Calculated properties

Crystal & Space group & System & Theory & Remark & Result \\
\hline
Al2BP3 & P3m1 & -1.6% biaxial strain in the (0001) plane & PET-OMat-S (machine-learned potential) & - & strain energy per atom 5.455 meV/atom; average in-plane stress (σ_xx + σ_yy)/2 (tensile > 0) -3.128 GPa \\
N2 Nb1 Ti1 & P4/mmm & uniaxial strain ε = +1% along [100] & PBE & doubtful & strain energy per atom 0.717 meV/atom \\
ordered Mg0.5Zn0.5F2 & P-42_1m & under biaxial strain of +3% in the (001) plane, other dimensions fixed & PBE & - & strain energy per atom 10.43 meV/atom; average in-plane stress (σ_xx + σ_yy)/2 (tensile > 0) 4.983 GPa \\
tetragonal WSi2 & I4/mmm & uniaxial strain ε = -1.5% along [100] & PET-OMAD-S (machine-learned potential) & - & strain energy per atom 3.254 meV/atom; applied uniaxial stress (σ > 0 for tension) -5.231 GPa \\
Al1 Ga1 In1 N3 & P3m1 & (0001) biaxial strain, ε = -2.4% & PBE & - & strain energy per atom 17.61 meV/atom; average in-plane stress (σ_xx + σ_yy)/2 (tensile > 0) -9.065 GPa \\
rock-salt LaS & Fm-3m & (001) biaxial strain, ε = +2% & PET-OMAD-S (machine-learned potential) & - & strain energy per atom 14.21 meV/atom; average in-plane stress (σ_xx + σ_yy)/2 (tensile > 0) 4.328 GPa \\
antifluorite Na2Se & Fm-3m & (001) biaxial strain, ε = +2% & PBE & - & strain energy per atom 2.505 meV/atom; average in-plane stress (σ_xx + σ_yy)/2 (tensile > 0) 0.960 GPa \\
O3 Ru1 Ti1 & R3c & (0001) biaxial strain, ε = -2% & MACE-MPA-0 (machine-learned potential) & - & strain energy per atom 4.649 meV/atom; average in-plane stress (σ_xx + σ_yy)/2 (tensile > 0) -3.632 GPa \\
ordered Ga0.5Al0.5P & P3m1 & (0001) biaxial strain, ε = -1% & r²SCAN & - & strain energy per atom 2.768 meV/atom; average in-plane stress (σ_xx + σ_yy)/2 (tensile > 0) -2.152 GPa \\
zinc-blende InP & F-43m & (001) biaxial strain, ε = -0.75% & PET-MAD-S 1.6 (machine-learned potential) & - & strain energy per atom 0.745 meV/atom; average in-plane stress (σ_xx + σ_yy)/2 (tensile > 0) -0.615 GPa \\
rock-salt TiC & - & under uniaxial strain of -1.5% in the [111] direction, other dimensions fixed & PET-MAD-S 1.6 (machine-learned potential) & - & strain energy per atom 3.494 meV/atom; applied uniaxial stress (σ > 0 for tension) -7.207 GPa \\
ordered Sc0.5In0.5N & P-4m2 & (001) biaxial strain, ε = +2% & PET-OMAD-S (machine-learned potential) & - & strain energy per atom 4.759 meV/atom; average in-plane stress (σ_xx + σ_yy)/2 (tensile > 0) 2.489 GPa \\
B2 Ga1 N2 P1 & I-4m2 & under biaxial strain of +3.6% in the (001) plane, other dimensions fixed & MACE-MPA-0 (machine-learned potential) & - & strain energy per atom 26.21 meV/atom; average in-plane stress (σ_xx + σ_yy)/2 (tensile > 0) 11.82 GPa \\
BeO & P42/mnm & +0.75% shear strain between [100] and [001] & Tersoff (force field) & - & strain energy per atom 0.231 meV/atom; σ_shear 1.246 GPa \\
A15 Nb3Sb & - & uniaxial strain ε = -0.8% along [001] & PBE & - & strain energy per atom 1.096 meV/atom; applied uniaxial stress (σ > 0 for tension) -2.244 GPa \\
Nb1 P1 S4 & I-4 & under biaxial strain of +2% in the (001) plane, other dimensions fixed & r²SCAN & - & strain energy per atom 1.840 meV/atom; average in-plane stress (σ_xx + σ_yy)/2 (tensile > 0) 0.554 GPa \\
Au1 Ge1 Sc1 & P6_3mc & (0001) biaxial strain, ε = -1% & PET-OMAD-S (machine-learned potential) & - & strain energy per atom 3.269 meV/atom; average in-plane stress (σ_xx + σ_yy)/2 (tensile > 0) -2.925 GPa \\
WS2 & - & sheet, +1.5% biaxial strain in its plane & LDA & - & strain energy per atom 6.894 meV/atom; mean in-plane 2D stress (positive = tensile) 2.721 N/m \\
rhombohedral MoB2 & - & under biaxial strain of +1.5% in the (0001) plane, other dimensions fixed & PET-OMat-S (machine-learned potential) & - & strain energy per atom 8.945 meV/atom; average in-plane stress (σ_xx + σ_yy)/2 (tensile > 0) 9.991 GPa \\
BaNiS2 & P4/nmm & +1% uniaxial strain along [110] & PET-MAD-S 1.6 (machine-learned potential) & - & strain energy per atom 0.930 meV/atom; applied uniaxial stress (σ > 0 for tension) 1.365 GPa \\
Al1 B1 N2 & P-4m2 & (001) biaxial strain, ε = +3% & LDA & - & strain energy per atom 21.58 meV/atom; average in-plane stress (σ_xx + σ_yy)/2 (tensile > 0) 13.89 GPa \\
alpha-GaN & - & (11-20) biaxial strain, ε = +3% & PET-MAD-S 1.6 (machine-learned potential) & - & strain energy per atom 24.37 meV/atom; average in-plane stress (σ_xx + σ_yy)/2 (tensile > 0) 11.11 GPa \\
cubic SrF2 & Fm-3m & (001) biaxial strain, ε = -2.4% & LDA & - & strain energy per atom 8.368 meV/atom; average in-plane stress (σ_xx + σ_yy)/2 (tensile > 0) -3.730 GPa \\
ringwoodite (Mg2SiO4) & - & uniaxial strain ε = +2.4% along [001] & PET-OMAD-S (machine-learned potential) & - & strain energy per atom 4.096 meV/atom; applied uniaxial stress (σ > 0 for tension) 5.720 GPa \\